Simulation summary

## Zr2CSb in P63/mmc
PBEsol results
lowest Γ-point phonon frequency excluding acoustic modes (imaginary reported as negative): 79.88 cm-1
e-ph resistivity at 300 K (I ∥ ab): 19.38 μΩ cm
c-axis ρe-ph at 300 K: 31.54 μΩ cm
λe-ph: 0.504
electron MFP at 300 K: 5.819 nm